DFT results

TeIBr in P2$_1$/m, No. 11 / r2SCAN+D4 / V$_{zz}$(I) 108.99 10²¹ V/m² / iodine quadrupole asymmetry parameter 0.02 / frequency of the upper ¹²⁷I NQR line 543.9 MHz
MgPtI6 in R-3 / r²SCAN / V$_{zz}$(I) 80.33 10²¹ V/m² / iodine quadrupole asymmetry parameter 0.42 / C$_Q$(¹²⁷I) 1336.4 MHz